[r2SCAN meta-GGA] Mg3CdO4 (space group Pmn21): average phonon frequency of the Mg atoms = 356 1/cm, average phonon frequency of the Cd atoms = 127 1/cm, average phonon frequency of the O atoms = 437 1/cm
[HSE06 hybrid DFT] monoclinic Sn5SrTe6 (space group C2/m, monoclinic): electron effective mass m* = 0.14 m₀
[r²SCAN+rVV10] Fm-3m Ag(110) on R-3m RbLuSe2(0001), fit 2: d_min (film–substrate) = 3.47 Å, interface dipole (ID) = 2.64 eV
[r²SCAN+rVV10 with independent particles and HSE06's gap, at long wavelengths] hexagonal GaInS3 (space group P61, hexagonal): static birefringence Δn (IPA) = 0.020, long-wavelength refractive index (IPA) = 2.37
[r²SCAN+U] hexagonal MnLa4Si3O13 (space group P63, hexagonal): La root mean square displacement (1D RMSD) at 0 K = 0.033 Å, Mn root mean square displacement (1D RMSD) at 0 K = 0.046 Å, Si root mean square displacement (1D RMSD) at 0 K = 0.041 Å, O root mean square displacement (1D RMSD) at 0 K = 0.059 Å
[r2SCAN meta-GGA] orthorhombic SnIn3Ba (space group Imm2, orthorhombic): Ba 5d contribution to N(E_F) in states per eV per Ba atom = 0.20, In 5s contribution to N(E_F) in states per eV per In atom = 0.072, In 5p contribution to N(E_F) in states per eV per In atom = 0.19, Sn 5s contribution to N(E_F) in states per eV per Sn atom = 0.031, Sn 5p contribution to N(E_F) in states per eV per Sn atom = 0.15
[r2SCAN meta-GGA] glassy SiNO (atomic ratio Si:N:O = 36.4:18.2:45.5), antisite N on the O site, site mean, ε_F = ε_VBM, chemical potentials taken from the total energies of the N2 and O2 molecules (remark: the same calculation in HSE06 failed its lab check in oxides; a learned potential made the glass): defect formation energy (q = +1) = 5.36 eV, defect formation energy (q = 0) = 5.20 eV, defect formation energy (q = -1) = 6.48 eV
[r2SCAN meta-GGA] orthorhombic AlCo3FeMn2Si (space group Pmm2, orthorhombic): net magnetization = 1.00 μB/atom
[r2SCAN meta-GGA] orthorhombic Sn2Lu (space group Cmcm, orthorhombic): stiffness matrix element C44 = 42.1 GPa, stiffness matrix element C55 = 64.8 GPa, stiffness matrix element C66 = 39.0 GPa
[r²SCAN, with independent particles] rhombohedral BiLuCl6 (space group R3, rhombohedral), gap: own, wavelength: 193, period: 100, width: 30, height: 150: 193 nm refractive index (RI) of the film = 2.02, extinction coefficient k of the film at 193 nm = 1.18
[PET-OMat-S (machine-learned potential)] Fe6GaSi (space group P-6m2): volume per atom = 11.7 Å^3/atom
[r2SCAN meta-GGA] Sc2PtCuGa4 (space group Amm2), (001) surface, ending in Cu over 2 Ga: work function Φ = 4.47 eV
[r²SCAN+rVV10] triclinic AlInZnTeSe3 (space group P1, triclinic): magnitude of e²qQ/h at the In site = 28.5 MHz, max. NQR freq. (In) = 4.38 MHz, V_zz(Al) = 0.27 ×10²¹ V/m², electric field gradient asymmetry η at the aluminum nucleus = 0.45, magnitude of e²qQ/h at the Al site = 0.943 MHz, max. NQR freq. (Al) = 0.273 MHz
[r2SCAN meta-GGA] orthorhombic Ga2RuMg (space group Cmcm, orthorhombic): average QTAIM atomic volume of Mg = 6.1 Å^3, average QTAIM atomic volume of Ru = 22.9 Å^3, average QTAIM atomic volume of Ga = 17.8 Å^3
[HSE06 hybrid DFT] La3PAs2 (space group Immm), (001) surface, 6.4 Å film (remark: doubtful: this k-mesh is coarse for a metal): work function Φ = 3.48 eV
[r2SCAN meta-GGA] tetragonal Ru4BaB4 (space group P42/n, tetragonal): V_zz(Ba) = 15.3 ×10²¹ V/m², electric field gradient asymmetry η at the barium nucleus = 0.00, magnitude of e²qQ/h at the Ba site = 87.2 MHz, max. NQR freq. (Ba) = 43.6 MHz, V_zz(Ru) = 7.94 ×10²¹ V/m², electric field gradient asymmetry η at the ruthenium nucleus = 0.80